Calculated properties

Calculations on CoNi<sub>5</sub>Ti in I4mm with OFR2 (remark: another spin order may be lower) yield a total spin moment of 4.21 μB per formula unit. Calculations on Y<sub>4</sub>Bi<sub>8</sub>Ta<sub>3</sub>WO<sub>28</sub> in P2/m with r²SCAN yield a net moment m per formula unit of 0.00 μB. Calculations on CdBe4Te5 in I-4 with HSE06+D3 yield a total magnetic moment of 0.00 μB/formula unit. Calculations on CoNi<sub>2</sub> in Immm with r²SCAN yield a total spin moment of 3.3 μB/formula unit. With r²SCAN, we obtain for LaAlSi2 in P3m1 a total magnetic moment of 0.00 μB/formula unit. With HSEsol, we obtain for CsAg<sub>3</sub>S<sub>2</sub> in P-3m1 a magnetic moment of 0.00 μB/formula unit. Calculations on Pd<sub>5</sub>Al<sub>3</sub> in Pbam with r²SCAN yield a magnetic moment of 0.00 μB/formula unit. With rev-vdW-DF2, we obtain for ZrTiTe<sub>4</sub> in P2/m a total spin moment of 0.00 μB/formula unit. With r²SCAN+U, we obtain for Sr<sub>2</sub>Ca<sub>2</sub>MnFe<sub>3</sub>O<sub>12</sub> in Pm a magnetic moment of 15.0 μB per formula unit. With r²SCAN, we obtain for LuAgS<sub>2</sub> in R-3m a magnetic moment of 0.00 μB/formula unit. Calculations on Na<sub>2</sub>MgGeO<sub>4</sub> in Pc with r²SCAN yield a magnetic moment of 0.00 μB/formula unit. Calculations on NaNi<sub>2</sub>SbO<sub>4</sub> in P4/nmm with PBE+U (remark: another spin order may be lower) yield a magnetic moment per formula unit of 4.0 μB. With HSE06, we obtain for LiAlSi in F-43m a magnetic moment of 0.00 μB per formula unit. Calculations on Nb3Fe3Ni3In2Ga in Imm2 with HSE06 (remark: doubtful: the cell isn't fully relaxed; another spin order may be lower) yield a net magnetisation of 6.94 μB per formula unit. With r²SCAN, we obtain for La<sub>7</sub>Ga<sub>3</sub> in P6<sub>3</sub>mc a total spin moment of 0.00 μB/formula unit. With r²SCAN+rVV10, we obtain for FePdNi in P-6m2 (remark: another spin order may be lower) a magnetic moment per formula unit of 3.99 μB. Calculations on Sr<sub>7</sub>MnZr<sub>8</sub>(BO<sub>3</sub>)<sub>16</sub> in R-3 with r²SCAN0 (remark: the magnetic order is undecided) yield a total magnetic moment per formula unit of 5.00 μB. With r²SCAN, we obtain for SrBi<sub>2</sub>Fe<sub>2</sub>O<sub>7</sub> in R32 a net moment m per formula unit of 0.00 μB. With r²SCAN, we obtain for TaB in Cmcm a magnetic moment of 0.00 μB per formula unit. Calculations on Ag<sub>2</sub>CoAl in P3m1 with LDA (VWN) (remark: doubtful; another spin order may be lower) yield a magnetic moment of 0.93 μB/formula unit. Calculations on FeRhO<sub>3</sub> in P6<sub>3</sub>/mmc with HSE06 yield a total spin moment per formula unit of 0.00 μB. With PBEsol, we obtain for FeMn<sub>7</sub>C<sub>2</sub> in P4/mmm (remark: doubtful; another spin order may be lower) a magnetic moment per formula unit of 1.43 μB. Calculations on Ba<sub>4</sub>NpZr<sub>3</sub>O<sub>12</sub> in Im-3m with r²SCAN yield a net moment m per formula unit of 0.00 μB. With r²SCAN, we obtain for YbPtP in P-6m2 a total magnetic moment of 0.00 μB/formula unit. Calculations on chalcopyrite BeSiAs<sub>2</sub> with HSE06 yield a magnetic moment per formula unit of 0.00 μB. Calculations on Fe6Sn23 in Fm-3m with r²SCAN yield a total spin moment per formula unit of 0.00 μB. Calculations on Li<sub>2</sub>BeF<sub>4</sub> in Fddd with r²SCAN+rVV10 yield a net magnetic moment of 0.00 μB per formula unit. Calculations on PdPt<sub>2</sub>I<sub>6</sub> in P2<sub>1</sub>/c with r²SCAN+rVV10 yield a total magnetic moment of 0.00 μB/formula unit. Calculations on Rb<sub>2</sub>NiAs<sub>2</sub> in Cmcm with r²SCAN yield a magnetic moment of 0.55 μB/formula unit. With r²SCANh, we obtain for CaSn(SO<sub>4</sub>)<sub>3</sub> in R3c a total spin moment of 0.00 μB per formula unit. With r²SCAN+rVV10, we obtain for Zr<sub>5</sub>SnSb<sub>3</sub> in Cmcm a magnetic moment of 0.00 μB/formula unit. With r²SCAN, we obtain for Be<sub>3</sub>MnN<sub>3</sub> in Cmcm a net magnetisation of 0.00 μB per formula unit.